Sc6Si (P-3m1, No. 164)
functional: DFT (r2SCAN)
unit cell volume (Z = 1): 163.5 Å³

CuTaTe3 (P2/m, No. 10)
functional: DFT (r2SCAN)
unit cell volume: 540.2 Å³
number of formula units Z: 4

Mo3ReS5Se3 (P3m1)
functional: PBE+D3(BJ)
unit cell volume (12 atoms): 218.1 Å³
volume per atom: 18.18 Å³

Sr2CaCd (P4mm, No. 99)
functional: DFT (r2SCAN)
unit cell volume: 661.1 Å³
number of atoms in the cell: 16

GaAlN2 (P3m1, No. 156)
functional: SevenNet-l3i5+D3(BJ) (machine-learned potential)
unit cell volume: 43.74 Å³
number of formula units Z: 1

Mg2Ge3O8 (C2/m, No. 12)
functional: MACE-MPA-0+D3(BJ) (machine-learned potential)
unit cell volume (26 atoms): 273.0 Å³

AgPb (P4/mmm, No. 123)
functional: PET-OMAD-S (machine-learned potential)
unit cell volume (2 atoms): 45.48 Å³

c-boron monophosphide
functional: DFT (PBE)
unit cell volume: 94.12 Å³
number of atoms in the cell: 8
volume per atom: 11.77 Å³

BaSr2CaPt (P4/mmm)
functional: DFT (PBEsol)
unit cell volume (5 atoms): 204.2 Å³

Na2Sr2Tl (I4/mmm, No. 139)
functional: DFT (r2SCAN)
unit cell volume: 394.5 Å³
number of atoms in the cell: 10
volume per atom: 39.45 Å³

D022 niobium trialuminide (I4/mmm, No. 139)
functional: DFT (LDA)
unit cell volume (8 atoms): 122.3 Å³

perovskite LaNiO3 (R-3c, No. 167)
functional: DFT (PBEsol)
unit cell volume (hexagonal axes): 328.2 Å³
number of formula units Z: 6

PrPmO2S (P3m1, No. 156)
functional: DFT (r2SCAN)
unit cell volume (Z = 1): 93.55 Å³

ordered Hf0.5Zr0.5O2 (Pc, No. 7)
functional: DFT (PBE)
unit cell volume (12 atoms): 137.4 Å³

KMn2Cd2As3 (R3m, No. 160)
functional: r²SCAN+rVV10
unit cell volume (hexagonal axes, Z = 3): 577.9 Å³

rhodium orthovanadate (Cmm2, No. 35)
functional: DFT (r2SCAN)
unit cell volume (36 atoms): 362.5 Å³
volume per atom: 10.07 Å³